{"compound": "Y3Ni2CuAl3", "space_group": "P-62m", "method": "HISS", "calculated E_gap [eV]": 0.0}